First-principles data

At the r²SCAN+rVV10 level, AgAl₂Te₄ (P4̄2m, tetragonal) shows a C11 of 49.6 GPa, a C12 of 37.5 GPa, a C13 of 23.2 GPa, a C33 of 49.1 GPa, a C44 of 15.2 GPa and a C66 of 12.2 GPa. According to r²SCAN+rVV10, Ca₂LaYTe₄ (P2/m, monoclinic) has a C44 of 44.5 GPa, a C55 of 44.2 GPa, a C66 of 31.3 GPa, a C15 of -19.0 GPa, a C25 of 19.3 GPa and a C35 of 0.1 GPa. At the r²SCAN level, HoMoO4Cl (C2/m) shows a C46 of 5.0 GPa. According to r²SCAN+rVV10, Ba₂SiP₂ (P2₁/c, monoclinic) has a C46 of -5.5 GPa. According to r²SCAN, Mg₂Ag₃Ga₄ (C2/m, monoclinic) (remark: elastically unstable) has a C46 of 10.3 GPa. According to r²SCAN, LaGa₃ (C2/m, monoclinic) has a C11 of 161 GPa, a C12 of 33.1 GPa, a C13 of 31.1 GPa, a C22 of 127 GPa, a C23 of 52.7 GPa and a C33 of 143 GPa. According to r²SCAN+U, FeTi₃Sn₂(PO₄)₆ (P1, triclinic) has a C24 of -2.8 GPa, a C25 of 1.0 GPa, a C26 of -0.5 GPa, a C34 of -0.2 GPa, a C35 of -0.8 GPa and a C36 of -0.5 GPa. According to r²SCAN, CoNiIrGa (F4̄3m, cubic) has a C11 of 225 GPa, a C12 of 205 GPa and a C44 of 131 GPa. According to r²SCAN+rVV10, C22H24CuN6O10 (P-1) has a C44 of 4.2 GPa, a C55 of 8.5 GPa, a C66 of 9.0 GPa, a C14 of 1.4 GPa, a C15 of 7.2 GPa and a C16 of -1.9 GPa. According to r²SCAN+U, dinickel diphosphate (Ni₂P₂O₇) (C2/m, monoclinic) has a C46 of 4.3 GPa. At the r²SCAN+rVV10 level, La₆Ge₂AsS₃ (C2/m, monoclinic) shows a C46 of -8.9 GPa. At the r²SCAN level, Ca₂PdSi (P2₁/m, monoclinic) shows a C44 of 14.3 GPa, a C55 of 21.8 GPa, a C66 of 15.6 GPa, a C15 of 2.8 GPa, a C25 of -12.9 GPa and a C35 of -5.7 GPa. According to r²SCAN, melilite-type Nd₂Be₂SiO₇ has a C11 of 301 GPa, a C12 of 118 GPa, a C13 of 100 GPa, a C33 of 268 GPa, a C44 of 84.6 GPa and a C66 of 98.0 GPa. According to r²SCAN, Ca₂BiVO₆ (Cmc2₁, orthorhombic) has a C44 of 34.9 GPa, a C55 of 33.4 GPa and a C66 of 13.6 GPa. According to r²SCAN, BaZnSnF₆ (P3, trigonal) has a C11 of 89.0 GPa, a C12 of 44.7 GPa, a C13 of 33.4 GPa, a C33 of 57.9 GPa, a C44 of 25.4 GPa and a C14 of 0.1 GPa. According to r²SCAN+rVV10, RhTe6I3 (R-3c) has a C11 of 28.5 GPa, a C12 of 9.7 GPa, a C13 of 13.0 GPa, a C33 of 60.1 GPa, a C44 of 11.4 GPa and a C14 of 6.9 GPa. At the r²SCAN level, Mg2Al3CrS8 (R-3m) shows a C11 of 152 GPa, a C12 of 59.6 GPa, a C13 of 49.8 GPa, a C33 of 165 GPa, a C44 of 34.0 GPa and a C14 of 17.0 GPa. According to r²SCAN, Zr2RuPtBi2 (I-42d) has a C11 of 212 GPa, a C12 of 96.6 GPa, a C13 of 95.7 GPa, a C33 of 214 GPa, a C44 of 54.6 GPa and a C66 of 52.2 GPa. According to r²SCAN, AgGaGe₂O₆ (C2/c, monoclinic) has a C11 of 71.1 GPa, a C12 of 33.5 GPa, a C13 of 40.4 GPa, a C22 of 82.7 GPa, a C23 of 80.2 GPa and a C33 of 151 GPa. According to r²SCAN, Mn₃VS₆ (R3, rhombohedral) has a C11 of 139 GPa, a C12 of 71.1 GPa, a C13 of 63.4 GPa, a C33 of 136 GPa, a C44 of 41.4 GPa and a C14 of -2.0 GPa. According to r²SCAN, AgCrHfS₄ (Cm, monoclinic) has a C46 of -13.8 GPa. According to r²SCAN, Ti4ZnN2 (Cmcm) has a C44 of 105 GPa, a C55 of 141 GPa and a C66 of 163 GPa. At the r²SCAN level, full-Heusler Co₂TiSi shows a C11 of 333 GPa, a C12 of 161 GPa and a C44 of 145 GPa. According to r²SCAN, La₅YN₆ (C2/m, monoclinic) has a C11 of 239 GPa, a C12 of 85.1 GPa, a C13 of 81.2 GPa, a C22 of 236 GPa, a C23 of 81.7 GPa and a C33 of 241 GPa.